First-principles data

r2SCAN with HSE06 band edges gives a N substitutional on S in niningerite (magnesium sulfide) a no-phonon line energy for electron trapping by the defect in charge state 0 of 2.95 eV, a relaxation energy for electron capture in charge state 0 of 1.12 eV, an average vibrational quantum for electron capture by a centre of charge 0 of 34 meV, a lower bound on the electron–phonon coupling strength (Huang–Rhys S) for electron capture at defect charge 0 of 32.5, a classical electron capture barrier ΔEb (initial charge 0) of 0.75 eV and an emission peak energy for radiative electron capture in charge state 0 of 1.84 eV.

r2SCAN gives the Mg-Pd-Cu compound MgPd9Cu2 (P4/mmm) a mean Bader charge on magnesium atoms of 1.62 e, a mean Bader charge on palladium atoms of -0.25 e and a mean Bader charge on copper atoms of 0.31 e.

r2SCAN gives zinc tungsten oxide (ZnW2O5) (Cmmm) a net spin moment of 0.00 Bohr magnetons per atom.

HISS predicts that ordered Cs1.5K0.5S (P-4m2) has a calculated maximum bandgap in the neighbourhood of the Fermi energy of 3.144 eV and a calculated E_gap (HOMO-LUMO) of 3.144 eV.

r2SCAN gives the Hf-Co-Au compound Hf5Co2Au (I4/mcm) a hyperbolic bandwidth of 0.00 eV and an average imaginary part of the interband relative permittivity (800–2500 nm) of 39.

PBEsol on HSE06 bands gives electron transport in indium monosulfide (Pnnm) a highest phonon energy ħω_max of 40 meV.

r2SCAN predicts that Sc2GaB2 (Cmmm) has a mean Bader charge on scandium atoms of 1.51 e, a mean Bader charge on gallium atoms of -0.91 e and a mean Bader charge on boron atoms of -1.05 e.

r2SCAN predicts that La-doped Cu at 900 K has a GB segregation free energy of -1.85 eV, a most negative segregation energy of -2.42 eV and a lattice volume expansion per solute atom of 22.4 Å3.

r2SCAN predicts that ordered Mg0.2Zn0.8O (P3m1) has a maximum directional lattice thermal conductivity at room temperature from the Boltzmann transport equation with r2SCAN of 35.78 W/(m·K).

perturbation theory (r2SCAN) predicts that Bi3SbO7 (P-1) has a high-frequency dielectric constant ε∞ used in the AMSET calculation of 5.3.

r2SCAN predicts that BaZrSi2O7 (P2_1/c) has an electron effective mass for density of states calculations of 8.3 m₀, an effective conduction band density of states (300 K) of 6e+20 per cm³, an energy distance from the lowest conduction band to the next of 0.00 eV, a hole effective mass of 6.7 m₀, a hole density-of-states effective mass of 6.7 m₀ and an effective valence band density of states (300 K) of 4.3e+20 per cm³.

r2SCAN gives PdAsS (P2_13) a vibrational free energy at 50 K of 35 meV per atom, a vibrational free energy at 100 K of 32 meV per atom, a vibrational free energy at 200 K of 16 meV per atom, a vibrational free energy at 298 K of -10 meV per atom, a vibrational free energy at 600 K of -133 meV per atom and a vibrational free energy at 1000 K of -356 meV per atom.

PBEsol gives cesium sodium iridium chloride (Cs2NaIrCl6) (Fm-3m) an average electron effective mass of 0.63 m₀.

r2SCAN with HSE06's shift gives a-GeSiSbS (atomic ratio Ge:Si:Sb:S = 50:7:13:30) (remark: a learned potential made the glass) a refractive index at 1550 nm of 3.976.

r2SCAN predicts that the (0001) surface of zirconium oxide (Zr3O) (R32) (3 Zr termination above O and, on the other side, O termination above 3 Zr) has a mean surface excess energy per unit area of 1.94 J m-2 and a directionally averaged mean tensile surface stress f of 0.6 N/m.

r2SCAN gives the Hf-Pd-Pt-Zn compound HfPdPtZn (I-4m2) a maximum ρλ over the transport axes of 120 ×10⁻¹⁶ Ω m².